Computed values

We ran r²SCAN on Cu4CdSn [F-43m, No. 216] and found that its net moment is 0.00 μB/formula unit.
When LiZn2AlSe4 [I-4] is calculated with r²SCAN, the net magnetic moment is 0.00 μB/formula unit.
When CaPtIn2 [Cmcm, No. 63] is calculated with r²SCAN, the total magnetic moment is 0.00 μB/formula unit.
We ran r2SCAN+rVV10 on La2SnTe [C2/c, No. 15] and found that its net magnetic moment is 0.00 μB/formula unit.
We ran WC on FeCoPb [P6_3/mmc, No. 194] (remark: another spin order may be lower) and found that its total magnetic moment is 3.61 μB/formula unit.
We ran r²SCAN on TiMn [Pm-3m, No. 221] and found that its magnetic moment is 0.9 μB/formula unit.
When BiInS3 [P2_1/m, No. 11] is calculated with r2SCAN+rVV10, the net moment is 0.00 μB/formula unit.
When MgPtI6 [P-31m, No. 162] is calculated with optB86b-vdW, the total spin moment per formula unit is 0.00 μB.
When Ca2TiTaN4 [R-3m, No. 166] is calculated with r²SCAN, the magnetic moment is 0.00 μB per formula unit.
When TiNi4Cd [F-43m, No. 216] is calculated with r²SCAN, the total magnetic moment is 0.00 μB/formula unit.
We ran r2SCAN+rVV10 on IrBrCl6 [C2/c, No. 15] and found that its magnetic moment is 0.00 μB/formula unit.
We ran r²SCAN on Na2Fe2OS2 [I4/mmm, No. 139] (remark: other calculations of this phase find no net moment) and found that its net moment per formula unit is 8.00 μB.
When YBiZrO4Se [R3m, No. 160] is calculated with r2SCAN+rVV10, the net magnetic moment is 0.00 μB per formula unit.
We ran GGA-PBEsol on LaRu2Si2 [I4/mmm, No. 139] and found that its total magnetic moment is 0.00 μB per formula unit.
When La8Ni26Br3 [P2/m, No. 10] is calculated with r²SCAN (remark: the magnetic order is undecided), the total magnetic moment per formula unit is 5.84 μB.
When UIrGe2 [Immm] is calculated with r²SCAN, the total spin moment is 0.00 μB per formula unit.
When AlB2-type ThNi2 is calculated with GGA-PBEsol, the total magnetic moment per formula unit is 0.00 μB.
When MnCoSn [P4/nmm, No. 129] is calculated with r²SCAN (remark: the magnetic order is undecided), the total magnetic moment per formula unit is 4.85 μB.
We ran r²SCAN on LuCu3S3 [R-3, No. 148] and found that its total magnetic moment per formula unit is 0.00 μB.
We ran rVV10 on Cu2SnO4 [Fd-3m, No. 227] (remark: another spin order may be lower) and found that its total spin moment is 2.01 μB/formula unit.
We ran r²SCAN on TiRh [P4/mmm, No. 123] (remark: the magnetic order is undecided) and found that its total spin moment is 0.00 μB per formula unit.
We ran r2SCAN+rVV10 on Sr2Ga3 [Cmcm, No. 63] and found that its total magnetic moment is 0.00 μB per formula unit.
We ran r²SCAN on Sc6Te2S [C2/m, No. 12] and found that its magnetic moment per formula unit is 0.00 μB.
We ran r²SCAN on Mg2ScSbO6 [R3, No. 146] and found that its total magnetic moment is 0.00 μB/formula unit.